Calculated properties

* MoAg2 (Cmcm): PBEsol+DMFT largest persistent d-electron local moment in the paramagnet 0.420 μ_B, largest instantaneous d-shell moment m$_{inst}$ 1.918 μ_B, effective mass enhancement 1.301
* Mn$_2$PdAu$_3$ (Cmmm, orthorhombic), neutral gold vacancy (next to 4 Au, 6 Mn and 2 Pd), 36-atom cell: r2SCAN+rVV10 mean density of states in a window of roughly ±0.4 eV centred on E$_F$ 0.378 states/eV per atom, total magnetic moment per cell 0.000 μ_B, maximum local spin moment 4.395 μ_B
* Sr$_9$As$_4$S$_{15}$ (R3m, rhombohedral): r2SCAN+rVV10 VB1–VB2 splitting 0.00 eV
* Sb$_2$TeSe$_2$ (R$\bar{3}$m, rhombohedral), electrons as charge carriers: r2SCAN + SOC (remark: The undoped crystal's own electrons and holes change the coefficient by 10 μV/K or more up to 10¹⁸ per cm³ at 600 K and up to 10¹⁹ at 900 K, and the second set's often at heavier doping and lower temperature too. Those values hang on the gap, and on giving electrons and holes the same relaxation time. r2SCAN usually makes a gap too narrow. HSE06 gives these bands a gap of 0.50 eV) thermopower at 600 K for a doping level of 1e+18 cm⁻³ -236 uV/K, thermopower at 600 K for a doping level of 1e+19 cm⁻³ -323 uV/K, thermopower at 600 K for a doping level of 1e+20 cm⁻³ -173 uV/K, thermopower at 600 K for a doping level of 1e+21 cm⁻³ -91 uV/K
* ZnMn$_2$F$_6$ (P4$_2$/mnm, tetragonal): r2SCAN+U E$_f$ -2.8 eV per atom
* AgHgSBr (Pmma): r2SCAN + SOC magnitude of the valence-band spin splitting 0.00 meV, valence-band linear Rashba/Dresselhaus spin-splitting coefficient 0.00 eV Å, CB spin splitting 0.00 meV, SOC-induced spin-splitting parameter α (conduction band) 0.00 eV Å
* CaAgCuSi$_2$ (I$\bar{4}$m2, tetragonal), at 6 GPa: PBEsol lowest optical-branch frequency at the BZ center (negative for an imaginary mode) 119.8 cm^-1
* YCoGa$_3$ (Pnma, orthorhombic): r2SCAN average Bader volume of Y 16.3 Å^3, average Bader volume of Co 14.6 Å^3, average Bader volume of Ga 18.2 Å^3